Calculated properties

- Nb6NiPt (space group #200): GGA-PBEsol bulk modulus 210 GPa